Ag2Ni2SbO6 [C2/m] was studied in r2SCAN+U, where its electric field gradient V_zz at Ag equals -17.6 ×10²¹ V/m², its EFG asymmetry parameter η at the Ag site equals 0.08, its electric field gradient V_zz at Ni equals 0.41 ×10²¹ V/m², its EFG asymmetry parameter η at the Ni site equals 0.41, its Ni quadrupolar coupling constant C_Q (absolute value) equals 1.60 MHz and its highest nuclear quadrupole resonance frequency of nickel equals 0.821 MHz.
Within DFT (r2SCAN), Dy2NiSn6 [#65] is found to have an electric field gradient V_zz at Ni of -2.47 ×10²¹ V/m², an EFG asymmetry parameter η at the Ni site of 0.06, a Ni quadrupolar coupling constant C_Q (absolute value) of 9.69 MHz and a highest nuclear quadrupole resonance frequency of nickel of 4.85 MHz.
ScRh3 [#221] was studied in DFT (r2SCAN), where its electric field gradient V_zz at Sc equals 0.00 ×10²¹ V/m², its electric field gradient V_zz at Rh equals -6.00 ×10²¹ V/m² and its EFG asymmetry parameter η at the Rh site equals 0.00.
Within DFT (r2SCAN), CrCoIr6 [#187] is found to have an electric field gradient V_zz at Cr of -0.43 ×10²¹ V/m², an EFG asymmetry parameter η at the Cr site of 0.00, a Cr quadrupolar coupling constant C_Q (absolute value) of 1.57 MHz, a highest nuclear quadrupole resonance frequency of chromium of 0.783 MHz, an electric field gradient V_zz at Co of -0.19 ×10²¹ V/m² and an EFG asymmetry parameter η at the Co site of 0.00.
NbSBr3 [#15] was studied in r2SCAN+rVV10, where its electric field gradient V_zz at Nb equals -12.6 ×10²¹ V/m², its EFG asymmetry parameter η at the Nb site equals 0.11, its Nb quadrupolar coupling constant C_Q (absolute value) equals 97.3 MHz, its highest nuclear quadrupole resonance frequency of niobium equals 16.2 MHz, its electric field gradient V_zz at S equals 18.2 ×10²¹ V/m² and its EFG asymmetry parameter η at the S site equals 0.08.
Cu2HgSiTe2Se2 [#42] was studied in r2SCAN+rVV10, where its electric field gradient V_zz at Cu equals 0.84 ×10²¹ V/m², its EFG asymmetry parameter η at the Cu site equals 0.12, its Cu quadrupolar coupling constant C_Q (absolute value) equals 4.47 MHz, its highest nuclear quadrupole resonance frequency of copper equals 2.24 MHz and its electric field gradient V_zz at Si equals 0.22 ×10²¹ V/m².
TaNiRhPt [#119] was studied in DFT (r2SCAN), where its electric field gradient V_zz at Ta equals -10.2 ×10²¹ V/m², its EFG asymmetry parameter η at the Ta site equals 0.00, its Ta quadrupolar coupling constant C_Q (absolute value) equals 779 MHz, its highest nuclear quadrupole resonance frequency of tantalum equals 167 MHz, its electric field gradient V_zz at Ni equals -5.01 ×10²¹ V/m² and its EFG asymmetry parameter η at the Ni site equals 0.00.
BiFeO3 [#160] was studied in r2SCAN+U, where its electric field gradient V_zz at Bi equals -64.2 ×10²¹ V/m², its EFG asymmetry parameter η at the Bi site equals 0.00, its Bi quadrupolar coupling constant C_Q (absolute value) equals 655 MHz, its highest nuclear quadrupole resonance frequency of bismuth equals 109 MHz, its electric field gradient V_zz at Fe equals 2.79 ×10²¹ V/m² and its EFG asymmetry parameter η at the Fe site equals 0.00.
K3Bi2(PO4)3 [C2/c] was studied in DFT (r2SCAN), where its electric field gradient V_zz at Bi equals -17.0 ×10²¹ V/m², its EFG asymmetry parameter η at the Bi site equals 0.47, its Bi quadrupolar coupling constant C_Q (absolute value) equals 174 MHz and its highest nuclear quadrupole resonance frequency of bismuth equals 28.5 MHz.
Ba3SrAg4 [#25] was studied in DFT (r2SCAN), where its electric field gradient V_zz at Sr equals 2.29 ×10²¹ V/m², its EFG asymmetry parameter η at the Sr site equals 0.21, its Sr quadrupolar coupling constant C_Q (absolute value) equals 16.9 MHz and its highest nuclear quadrupole resonance frequency of strontium equals 2.81 MHz.
Within DFT (r2SCAN), LaAg2F6 [#12] is found to have an electric field gradient V_zz at Ag of -6.69 ×10²¹ V/m², an EFG asymmetry parameter η at the Ag site of 0.47, an electric field gradient V_zz at La of -8.94 ×10²¹ V/m², an EFG asymmetry parameter η at the La site of 0.59, a La quadrupolar coupling constant C_Q (absolute value) of 44.5 MHz and a highest nuclear quadrupole resonance frequency of lanthanum of 9.19 MHz.
DyNiSn [#62] was studied in DFT (r2SCAN), where its electric field gradient V_zz at Ni equals 2.13 ×10²¹ V/m², its EFG asymmetry parameter η at the Ni site equals 0.97, its Ni quadrupolar coupling constant C_Q (absolute value) equals 8.35 MHz, its highest nuclear quadrupole resonance frequency of nickel equals 4.79 MHz, its electric field gradient V_zz at Sn equals 10.1 ×10²¹ V/m² and its EFG asymmetry parameter η at the Sn site equals 0.09.
Within DFT (r2SCAN), Sc3Ni2In4 [#174] is found to have an electric field gradient V_zz at Sc of 0.97 ×10²¹ V/m², an EFG asymmetry parameter η at the Sc site of 0.41, a Sc quadrupolar coupling constant C_Q (absolute value) of 5.18 MHz and a highest nuclear quadrupole resonance frequency of scandium of 1.09 MHz.
La3GaAl3 [#12] was studied in DFT (r2SCAN), where its electric field gradient V_zz at Ga equals -2.60 ×10²¹ V/m², its EFG asymmetry parameter η at the Ga site equals 0.92, its Ga quadrupolar coupling constant C_Q (absolute value) equals 10.7 MHz and its highest nuclear quadrupole resonance frequency of gallium equals 6.09 MHz.
Within r2SCAN+rVV10, TlLaSiSe4 [#11] is found to have an electric field gradient V_zz at Tl of 5.70 ×10²¹ V/m², an EFG asymmetry parameter η at the Tl site of 0.16, an electric field gradient V_zz at La of -8.14 ×10²¹ V/m², an EFG asymmetry parameter η at the La site of 0.97, a La quadrupolar coupling constant C_Q (absolute value) of 40.5 MHz and a highest nuclear quadrupole resonance frequency of lanthanum of 7.80 MHz.
Within DFT (r2SCAN), Rb4GeO4 [#14] is found to have an electric field gradient V_zz at Ge of 1.53 ×10²¹ V/m², an EFG asymmetry parameter η at the Ge site of 0.60, a Ge quadrupolar coupling constant C_Q (absolute value) of 7.27 MHz and a highest nuclear quadrupole resonance frequency of germanium of 1.18 MHz.